DFT results

1. Cd$_2$Mg$_3$S$_3$Se$_2$ (space group Imm2, no. 44): r²SCAN+rVV10 unit cell volume 495.9 Å³, number of atoms in the cell 20
2. HgZnS$_2$ (space group R3m, no. 160): r2SCAN unit-cell volume (hexagonal axes, 24 atoms) 543.0 Å³